Simulation summary

AgPt3 (space group Pmmm) by LDA => conventional cell volume (Z = 1) 59.98 Å³, volume per atom 15.00 Å³
La3S4 (space group I4/mmm) by r2SCAN => unit cell volume 401.7 Å³, number of formula units Z 2